Simulation summary

[DFT-PBE] vacancy-ordered double perovskite Rb2PbCl6 in Fm-3m: unit-cell volume = 1180 Å³, number of formula units Z = 4